{"formula": "CaRh2Ga2", "sg": "I4/mmm", "xc": "DFT (r2SCAN)", "C11 [GPa]": 164, "C12 [GPa]": 71.3, "C13 [GPa]": 73.4, "C33 [GPa]": 139, "C44 [GPa]": 34.4, "C66 [GPa]": 62.8}
{"formula": "Zn2FeV3O11", "sg": "P-1", "xc": "r²SCAN+U", "C45 [GPa]": -4.3, "C46 [GPa]": -0.3, "C56 [GPa]": -2.2}
{"formula": "C2H3CuN4S", "sg": "P21/c", "xc": "r²SCAN+rVV10", "C11 [GPa]": 25.9, "C12 [GPa]": 19.2, "C13 [GPa]": 17.4, "C22 [GPa]": 75.3, "C23 [GPa]": 19.1, "C33 [GPa]": 89.9}
{"formula": "Ba-Pt-Ga compound Ba2Pt2Ga", "sg": "C2/c", "xc": "DFT (r2SCAN)", "C44 [GPa]": 22.5, "C55 [GPa]": 31.5, "C66 [GPa]": 24.9, "C15 [GPa]": -2.5, "C25 [GPa]": 2.8, "C35 [GPa]": -5.4}
{"formula": "EuZn5", "sg": "P6/mmm", "xc": "DFT (r2SCAN)", "C11 [GPa]": 114, "C12 [GPa]": 50.0, "C13 [GPa]": 41.2, "C33 [GPa]": 162, "C44 [GPa]": 51.1}
{"formula": "Cs2AlP3O10", "sg": "P21/c", "xc": "DFT (r2SCAN)", "C11 [GPa]": 46.3, "C12 [GPa]": 21.2, "C13 [GPa]": 16.3, "C22 [GPa]": 40.7, "C23 [GPa]": 24.4, "C33 [GPa]": 89.8}
{"formula": "Br2ORb4", "sg": "I4/mmm", "xc": "r²SCAN+rVV10", "C11 [GPa]": 38.1, "C12 [GPa]": 4.4, "C13 [GPa]": 8.4, "C33 [GPa]": 36.8, "C44 [GPa]": 3.6, "C66 [GPa]": 6.2}
{"formula": "Y-Zr-Pt compound Y2ZrPt9", "sg": "P4/mmm", "xc": "DFT (r2SCAN)", "C11 [GPa]": 285, "C12 [GPa]": 161, "C13 [GPa]": 157, "C33 [GPa]": 284, "C44 [GPa]": 104, "C66 [GPa]": 106}
{"formula": "C16H10", "sg": "P21/c", "xc": "r²SCAN+rVV10", "C11 [GPa]": 15.7, "C12 [GPa]": 8.0, "C13 [GPa]": 5.7, "C22 [GPa]": 18.4, "C23 [GPa]": 9.3, "C33 [GPa]": 14.3}
{"formula": "CrMnCoGe", "sg": "F-43m", "xc": "DFT (r2SCAN)", "C11 [GPa]": 175, "C12 [GPa]": 96.9, "C44 [GPa]": 116}
{"formula": "La-Au-Al compound LaAu2Al3", "sg": "C2/m", "xc": "DFT (r2SCAN)", "C46 [GPa]": -1.2}
{"formula": "LaRu2CP", "sg": "Cmcm", "xc": "DFT (r2SCAN)", "C44 [GPa]": 53.8, "C55 [GPa]": 83.6, "C66 [GPa]": 83.6}
{"formula": "Ag2S2SnTe", "sg": "Cmc21", "xc": "r²SCAN+rVV10 and r²SCAN", "C44 [GPa]": 9.9, "C55 [GPa]": 9.7, "C66 [GPa]": 9.7}
{"formula": "C6H6MnO6S", "sg": "Pnma", "xc": "r²SCAN+rVV10", "C11 [GPa]": 25.8, "C12 [GPa]": 22.8, "C13 [GPa]": 18.7, "C22 [GPa]": 112, "C23 [GPa]": 25.9, "C33 [GPa]": 34.1}
{"formula": "Fe-Co-Ni compound Fe2CoNi8", "sg": "C2/m", "xc": "DFT (r2SCAN)", "C44 [GPa]": 146, "C55 [GPa]": 72.9, "C66 [GPa]": 151, "C15 [GPa]": -29.3, "C25 [GPa]": 8.7, "C35 [GPa]": 21.9}
{"formula": "Y-Pt-Ag compound Y4Pt2Ag", "sg": "R-3m", "xc": "DFT (r2SCAN)", "C11 [GPa]": 115, "C12 [GPa]": 78.0, "C13 [GPa]": 69.1, "C33 [GPa]": 112, "C44 [GPa]": 36.9, "C14 [GPa]": 4.8}
{"formula": "Pt-Zn-Ga compound Pt2ZnGa", "sg": "P4/mmm", "xc": "DFT (r2SCAN)", "C11 [GPa]": 277, "C12 [GPa]": 178, "C13 [GPa]": 157, "C33 [GPa]": 267, "C44 [GPa]": 58.8, "C66 [GPa]": 127}
{"formula": "Na2Nb4O7(SeO3)4", "sg": "P-1", "xc": "DFT (r2SCAN)", "C24 [GPa]": 2.6, "C25 [GPa]": 0.0, "C26 [GPa]": -26.3, "C34 [GPa]": 22.9, "C35 [GPa]": -1.1, "C36 [GPa]": -11.5}
{"formula": "Hf-Ir-Zn-Ga compound HfIr4Zn2Ga", "sg": "P4/mmm", "xc": "DFT (r2SCAN)", "C11 [GPa]": 379, "C12 [GPa]": 133, "C13 [GPa]": 193, "C33 [GPa]": 333, "C44 [GPa]": 122, "C66 [GPa]": 93.6}
{"formula": "Sc-Ir-Ga compound ScIrGa", "sg": "Pnma", "xc": "DFT (r2SCAN)", "C44 [GPa]": 55.5, "C55 [GPa]": 31.8, "C66 [GPa]": 18.9}
{"formula": "Sr5CaS6", "sg": "C2/m", "xc": "r²SCAN+rVV10", "C11 [GPa]": 102, "C12 [GPa]": 27.9, "C13 [GPa]": 36.6, "C22 [GPa]": 102, "C23 [GPa]": 36.5, "C33 [GPa]": 93.5}
{"formula": "Ba2Cu3O5", "sg": "Immm", "xc": "DFT (r2SCAN)", "C11 [GPa]": 198, "C12 [GPa]": 105, "C13 [GPa]": 55.4, "C22 [GPa]": 226, "C23 [GPa]": 61.1, "C33 [GPa]": 164}
{"formula": "C11H14N2O2", "sg": "C2/c", "xc": "r²SCAN+rVV10", "C11 [GPa]": 27.5, "C12 [GPa]": 12.1, "C13 [GPa]": 7.3, "C22 [GPa]": 25.3, "C23 [GPa]": 9.9, "C33 [GPa]": 30.1}
{"formula": "ZnAlSn2As4 (zinc aluminum tin arsenide)", "sg": "I-42m", "xc": "r²SCAN+rVV10", "C11 [GPa]": 76.0, "C12 [GPa]": 45.5, "C13 [GPa]": 51.0, "C33 [GPa]": 74.1, "C44 [GPa]": 9.5, "C66 [GPa]": 11.7}
{"formula": "La-Mg-Al compound La6Mg5Al", "sg": "Cmmm", "xc": "DFT (r2SCAN)", "C11 [GPa]": 76.8, "C12 [GPa]": 2.3, "C13 [GPa]": 29.9, "C22 [GPa]": 75.9, "C23 [GPa]": 29.9, "C33 [GPa]": 47.3}
{"formula": "Fe3Pt4Ga", "sg": "Pmmm", "xc": "DFT (r2SCAN)", "C11 [GPa]": 314, "C12 [GPa]": 159, "C13 [GPa]": 160, "C22 [GPa]": 290, "C23 [GPa]": 179, "C33 [GPa]": 279}
{"formula": "Sm(NH2SO3)3·2H2O", "sg": "P-1", "xc": "r²SCAN+rVV10", "C24 [GPa]": -0.3, "C25 [GPa]": 3.0, "C26 [GPa]": -3.9, "C34 [GPa]": -8.6, "C35 [GPa]": 6.3, "C36 [GPa]": -2.8}
{"formula": "AsC2SnTa4", "sg": "P-6m2", "xc": "DFT (r2SCAN)", "C11 [GPa]": 308, "C12 [GPa]": 118, "C13 [GPa]": 168, "C33 [GPa]": 323, "C44 [GPa]": 131}
{"formula": "Mg-Ga-Al compound MgGa6Al5", "sg": "C2/m", "xc": "DFT (r2SCAN)", "C11 [GPa]": 85.7, "C12 [GPa]": 55.3, "C13 [GPa]": 60.2, "C22 [GPa]": 89.7, "C23 [GPa]": 62.4, "C33 [GPa]": 85.8}
{"formula": "PdV3S6", "sg": "P-1", "xc": "DFT (r2SCAN)", "C45 [GPa]": -8.4, "C46 [GPa]": -8.6, "C56 [GPa]": -5.1}
{"formula": "W2Co3Pt4", "sg": "C2/m", "xc": "DFT (r2SCAN)", "C44 [GPa]": 156, "C55 [GPa]": 107, "C66 [GPa]": 171, "C15 [GPa]": 7.6, "C25 [GPa]": 10.4, "C35 [GPa]": -42.7}
{"formula": "Zr6CON", "sg": "P42nm", "xc": "DFT (r2SCAN)", "C11 [GPa]": 213, "C12 [GPa]": 200, "C13 [GPa]": 95.2, "C33 [GPa]": 350, "C44 [GPa]": 119, "C66 [GPa]": 108}